Computed values

At the r²SCAN+rVV10 level, GaBr (No. 12) shows an effective electron mass at 9° to the a direction of 0.31 m_0, an effective electron mass in the b direction of 0.58 m_0 and an electron effective mass at 9° from the normal to the ab plane of 0.77 m_0.
According to r2SCAN, rhombohedral LaWN₃ has an electron effective mass in the ab plane of 1.1 m_0 and an electron effective mass along c of 0.96 m_0.
At the r²SCAN+rVV10 level, C14H26CdN2O12 (P-1) shows an effective electron mass at 2° to the a direction of 2.2 m_0 and a m_e* at 14° from [01−1] of 14 m_0.
At the r²SCAN+U level, LiV₂(PO₄)₃ (No. 14) shows an effective mass of conduction electrons along a direction inclined 27° to the reciprocal lattice vector a* of 8.1 m_0, an effective electron mass in the b direction of 20 m_0 and a m_e* at 7° from [10−1] of 20 m_0.
According to r2SCAN, SrCe₂ZnN₄ (No. 63) has a conduction-band effective mass along a of 4.8 m_0, an effective electron mass in the b direction of 18 m_0 and an electron effective mass along c of 31 m_0.
At the r²SCAN+U level, ZnFeSn₂O₆ (No. 1) shows a m_e* at 12° from [1−11] of 0.25 m_0 and an electron mass transverse to that direction of 0.26 m_0.
At the r²SCAN+U level, Na₂YMnO₄ (No. 15) shows an effective electron mass in the b direction of 4.2 m_0, an effective mass of conduction electrons along a direction inclined 21° to the reciprocal lattice vector a* of 8.3 m_0 and an electron effective mass at 21° from the c axis of 47 m_0.
At the r2SCAN level, Li2PaF7 (C2/c) shows an electron effective mass at 11° from the c axis of 39 m_0.
At the r²SCAN+rVV10 level, HgSnCl4 (C2/c) shows a conduction-band effective mass along a of 0.34 m_0, an effective electron mass in the b direction of 1.5 m_0 and an out-of-plane (⊥ ab) electron effective mass m* of 2.4 m_0.
According to r²SCAN+rVV10, AgC₃O₂N₄H₃ (No. 2) has an electron effective mass at 19° from the normal to the ab plane of 1.9 m_0, an effective mass of electrons at an angle of 18° to the crystallographic b axis of 4.8 m_0 and an effective electron mass at 29° to the a direction of 5.3 m_0.
At the r2SCAN level, CsRb(N3)2 (I422) shows an electron effective mass in the ab plane of 0.89 m_0 and an electron effective mass along c of 4.5 m_0.
At the r²SCAN+rVV10 level, matlockite-type EuIF shows an electron effective mass in the ab plane of 0.56 m_0 and an electron effective mass along c of 1.2 m_0.
According to r²SCAN+rVV10, KLi2SbCl6 (R-3) has an electron effective mass in the ab plane of 0.96 m_0 and an electron effective mass along c of 11 m_0.
According to r²SCAN+rVV10, Rb₃Pm₂HoTe₆ (No. 12) has an effective electron mass in the b direction of 0.42 m_0, a conduction-band effective mass along a of 0.43 m_0 and an out-of-plane (⊥ ab) electron effective mass m* of 0.72 m_0.
According to r2SCAN, LiP₂ (No. 14) has an electron effective mass at 4° from the c axis of 0.44 m_0, an effective electron mass in the b direction of 0.61 m_0 and an effective mass of conduction electrons along a direction inclined 4° to the reciprocal lattice vector a* of 0.81 m_0.
According to r2SCAN, CaZn₂(AsO₄)₂·4H₂O (No. 7) has an effective electron mass in the b direction of 0.45 m_0, an electron effective mass along c of 0.46 m_0 and an electron effective mass perpendicular to the bc plane of 0.66 m_0.
According to r²SCAN+rVV10, RbSrInCl6 (P-31c) has an electron effective mass in the ab plane of 0.94 m_0 and an electron effective mass along c of 1.2 m_0.
At the r²SCAN+rVV10 level, C₁₂H₁₁FO₄S (No. 2) shows an effective electron mass at 23° to the a direction of 2.1 m_0, an electron effective mass at 14° from the c axis of 4.5 m_0 and an electron effective mass at 9° from the normal to the ac plane of 5.9 m_0.
According to r²SCAN+rVV10, Cm₂Cl₃ (No. 12) has an effective electron mass in the b direction of 5.9 m_0, an electron effective mass at 11° from the c axis of 12 m_0 and an effective mass of conduction electrons along a direction inclined 11° to the reciprocal lattice vector a* of 30 m_0.
At the r²SCAN+rVV10 level, C₅H₉N₃ (No. 19) shows a conduction-band effective mass along a of 4.8 m_0, an effective electron mass in the b direction of 5.2 m_0 and an electron effective mass along c of 17 m_0.
At the r2SCAN level, AgI₃O₈ (No. 30) shows an electron effective mass along c of 0.99 m_0, a conduction-band effective mass along a of 1.3 m_0 and an effective electron mass in the b direction of 1.9 m_0.
According to r²SCAN+rVV10, Cs₂CeHoSe₄ (No. 164) has an electron effective mass in the ab plane of 0.79 m_0 and an electron effective mass along c of 0.74 m_0.
At the r²SCAN+rVV10 level, LaPtI (No. 164) shows an electron effective mass in the ab plane of 2.3 m_0 and an electron effective mass along c of 7.8 m_0.
According to r²SCAN+U, Pb2CrUO6 (C2/m) has an effective mass of conduction electrons along a direction inclined 2° to the reciprocal lattice vector a* of 0.23 m_0, an effective electron mass in the b direction of 0.42 m_0 and an electron effective mass at 2° from the c axis of 0.53 m_0.